DFT results

PBEsol predicts that LaBiTe in Pnma, orthorhombic has a formation energy of -1.19 eV per atom.

r2SCAN predicts that LaRh6Sb4 in P-6m2, hexagonal has a unscreened plasma energy of free electrons of 2.65 eV, a least unscreened plasma energy over polarisations of 2.54 eV, a lowest plasmon of 17.15 eV, a sunlight absorbed by an opaque piece of 49 %, a daylight through a 10 nm film of 22 % and a width of hyperbolic range of 0.00 eV.

r2SCAN+rVV10 shifted to the HSE06 gap predicts that CH3KN2O in Pbca, orthorhombic has an onset of direct absorption at 1 per μm of 6.48 eV, a calculated onset above band gap of 0.43 eV, an onset of direct absorption at 10 per μm of 6.84 eV, a direct absorption at 589 nm of 0.00 per μm and an efficiency of an ideal solar cell 0.5 μm thick by direct absorption of 0.0 %.

r2SCAN+rVV10 with HSE06 band edges predicts that Nb5Te4(110) [I4/m] on top of NaHoS2(10-14) [R-3m] (remark: this method failed a lab check: a barrier's change between two metals on one substrate; 4f levels left out) has an electron barrier of 1.00 eV and a hole barrier of 2.11 eV.

r2SCAN+rVV10 predicts that LaSiOx glass (La:Si = 61:39) (remark: a learned potential made the glass; this method failed its lab check; its conductivities tend to be low) has a Allen-Feldman thermal conductivity (100 K) of 0.367 W/(m K), a Allen-Feldman thermal conductivity (150 K) of 0.476 W/(m K), a Allen-Feldman thermal conductivity (200 K) of 0.549 W/(m K), a Allen-Feldman thermal conductivity (250 K) of 0.599 W/(m K), a Allen-Feldman thermal conductivity (400 K) of 0.680 W/(m K) and a Allen-Feldman thermal conductivity (500 K) of 0.707 W/(m K).

r2SCAN+U gives K2NaTiF6 in Immm, orthorhombic a site moments (Ti) of 0.72 μB.

r2SCAN+rVV10 gives KSn2Br5 in I4/mcm a calculated least direct gap with spin-orbit coupling of 2.60 eV.

HSE06 gives K migration by the interstitial mechanism in Y2O3 (bixbyite, charge +1) (remark: this method missed its lab check) a migration barrier (in all three dimensions) of 1.51 eV.